Calculated properties

[DFT-r2SCAN] SnHfNi2 [P6_3/mmc, hexagonal]: volume-normalised absorption cross-section of a small spherical particle in water over 400–700 nm = 12 μm²/μm³, volume-normalised absorption cross-section of a small spherical particle in water over 700–1350 nm = 5.9 μm²/μm³